Simulation summary

## Cs2PuBr3Cl3 in P1
PBEsol+U results
remark: doubtful: it includes the strain energy of another functional's geometry
energy of mixing from Cs2PuCl6 and Cs2PuBr6 in the P-3m1 structure: 3.421 meV/atom